First-principles data

At the DFT (r2SCAN) level, MnScZr₂S₆ (R3, No. 146) shows an energy above hull of 83 meV/atom, a cohesive energy of 5.34 eV/atom, a states at Fermi level of 0.29 per eV per atom, an unenhanced Sommerfeld coefficient of 7.0 mJ/(mol K²) and a density of 3.76 g/cm³.
According to DFT (r2SCAN), CaMgAl₃ (I4̄m2, No. 119) has an energy above hull of 23 meV/atom, a cohesive energy of 3.12 eV/atom, a states at Fermi level of 0.23 per eV per atom, an unenhanced Sommerfeld coefficient of 2.70 mJ/(mol K²) and a density of 2.17 g/cm³.
According to PBEsol+DMFT, TaNbSi (Fmmm, No. 69) has an electronic heat capacity coefficient γ of 3.885 mJ/(mol K²).
At the DFT (r2SCAN) level, Ca3Pt6SiB2 (R-3m) shows an energy above hull of 47 meV/atom, a cohesive energy of 5.68 eV/atom, a states at Fermi level of 0.31 per eV per atom, an unenhanced Sommerfeld coefficient of 8.6 mJ/(mol K²), a density of 11.56 g/cm³ and a formation energy with spin-orbit coupling of -0.873 eV/atom.
According to PBEsol+DMFT, Y₃Rh₂Zn₃ (P6̄2m, No. 189) has an electronic heat capacity coefficient γ of 16.608 mJ/(mol K²).
According to PBEsol+DMFT, Ti₃Ru (Cmcm, No. 63) has an electronic heat capacity coefficient γ of 10.208 mJ/(mol K²).
At the PBEsol+DMFT level, Rh₅Pt₄ (I4/mmm, No. 139) (-0.75% uniaxial strain parallel to [110]) shows an electronic heat capacity coefficient γ of 43.389 mJ/(mol K²).
According to DFT (r2SCAN), La₃NiPd₂Sn₃ (P6̄2m, No. 189) has a vibrational entropy (50 K) of 56.7 J/(mol K), a vibrational entropy (100 K) of 160.2 J/(mol K), a vibrational entropy (200 K) of 299.7 J/(mol K), a vibrational entropy (298 K) of 386.1 J/(mol K), a vibrational entropy (600 K) of 540.9 J/(mol K) and a vibrational entropy (1000 K) of 655.2 J/(mol K).